Simulation summary

formula  symmetry  method  magnetic moment [μB/formula unit]
Sr$_{2}$AlTaO$_{6}$ (strontium aluminum tantalate)  I4/m, No. 87  DFT-PBE  0.00